DFT results

formula	space group	method	unit cell volume (Z = 2) [Å³]	volume per atom [Å³]
orthorhombic Y$_{3}$BiTe$_{2}$	Immm	r2SCAN+rVV10	356.9	29.74